DFT results

| crystal | space group | case | functional | remark | result |
|---|---|---|---|---|---|
| Zr6Sn2P | P-62m | - | r2SCAN | - | 3p orbital population per P atom (occupied states) 3.7; mean energy of the filled phosphorus 3p states measured from the Fermi level -4.36 eV |
| Cr2RhN | P-6m2 | - | r2SCAN | - | mean Bader effective charge QB of Cr 1.12 e; mean Bader effective charge QB of Rh -0.74 e; mean Bader effective charge QB of N -1.49 e |
| Sr2Pt4AgSb3 | P-4m2 | under uniaxial strain of -4.5% in the [001] direction | PET-MAD-S 1.6 (machine-learned potential) | - | E(ε) − E(0) 7.568 meV atom⁻¹; applied uniaxial stress (σ > 0 for tension) -2.285 GPa |
| CoPtGeSi3 | R3m | - | r2SCAN | - | mass per unit volume 7.758 g/cc; nearest-neighbor distance averaged over all atoms 2.328 Å; unit-cell parameter a 3.867 Å; unit-cell parameter c 20.38 Å; mean bond length between the Pt site and its 8 nearest neighbours 2.539 Å |
| GaTc3O12 | R3c | - | r2SCAN | - | electron density-of-states effective mass 14 m₀; conduction band effective density of states Nc at 300 K 1.3e+21 cm⁻³; spacing of the two lowest CBs 0.00 eV; effective mass of holes 14 m₀; hole density-of-states effective mass 17 m₀; NV (300 K) 1.8e+21 cm⁻³ |
| 4H-PbI2 | P63mc | nanosheet, 4-layer | LDA | - | surface electron affinity χ 4.30 eV |
| BeI2 | Ibam | temperature: 300 | Boltzmann equation in r2SCAN+rVV10 | - | isotropically averaged lattice contribution to the thermal conductivity at 300 K (vdW-corrected r2SCAN) 1.48 W/m-K; r2SCAN BTE phonon thermal conductivity κph in the direction of poorest heat conduction at 300 K 0.51 W/m-K; ratio of κL in the most conductive direction to that in the least conductive at 300 K (Boltzmann transport, r²SCAN) 6.62; average relative linewidth ⟨Γ/ω⟩ at 300 K from the r2SCAN phonon Boltzmann equation 2.69 %; off-diagonal fraction κOD/κL at 300 K (BTE, r2SCAN) 5.90 % |
| ordered Sr0.5Ca0.5 | P4/mmm | - | r2SCAN | - | visible light transmission (VLT) through a 10 nm film 66 %; width of the hyperbolic frequency range 0.00 eV; mean imaginary dielectric constant ε₂ due to interband transitions at wavelengths of 800 to 2500 nm 19 |
| MgAu2Bi | P4/mmm | - | r2SCAN | - | N(EF) 0.31 per eV per atom |
| Ba4ScU3O12 | C2/m | - | r2SCAN+U shifted to the HSE06 gap | - | photon energy at which the direct absorption coefficient reaches 10 μm⁻¹ 5.22 eV |
| RbK2NaBr4 | P2/m | - | r2SCAN+D3(BJ)-ATM | without LO-TO splitting | highest Γ-point phonon frequency 154 1/cm |
| Ca2RhPtZn | Imm2 | - | r2SCAN | - | Vzz(Zn) 9.35 ×10²¹ V/m²; (Vxx − Vyy)/Vzz at the Zn site 0.58; absolute value of eQV_zz/h at the zinc nucleus 27.6 MHz; highest Zn NQR frequency 7.83 MHz |
| Ca4Cu3Al | Pmm2 | - | r2SCAN | - | C44 20.2 GPa; C55 24.6 GPa; C66 24.5 GPa |
| Li2InGaSe4 | I-4 | - | r2SCAN+rVV10 shifted to the HSE06 gap | - | photon energy at which the direct absorption coefficient reaches 1 μm⁻¹ 2.98 eV; computed blueshift of the absorption onset from the bandgap 0.09 eV; photon energy at which the direct absorption coefficient reaches 10 μm⁻¹ 3.62 eV; absorption coefficient at 589 nm from direct transitions 0.00 per μm; ideal solar cell efficiency η (thickness L = 0.5 μm, direct absorption) 5.0 % |
| GaAl2N3 | Cm | (101) slab, terminated by Ga2AlN3 over Al3N3, from the bulk band edges | r2SCAN | - | valence band maximum below the vacuum level 6.15 eV |
| α-Bi2O2(SeO3) | - | - | r2SCAN+rVV10 | - | barrier height for polarisation switching, upper bound 50.2 meV atom⁻¹; polar double-well depth (upper bound) 50.2 meV atom⁻¹; upper bound on the ideal switching field 111 MV/cm; nonpolar reference energy per atom above the polar state 50.2 meV atom⁻¹ |